{"formula": "Ti₂AsTe₂", "sg": "R3̄m", "xc": "PBEsol+DMFT at 600 K with a fixed double counting", "magnetic-ion character at the poorer band edge in DMFT, set to 0 if gapless or if a wide band determines the gap [%]": 0.00}
{"formula": "HoMnB₄", "sg": "Pbam", "case": "double counting: fixed, kelvin: 600", "xc": "PBEsol+DMFT at 600 K with a fixed double counting", "remark": "4f levels left out", "magnetic-ion character at the poorer band edge in DMFT, set to 0 if gapless or if a wide band determines the gap [%]": 0.00}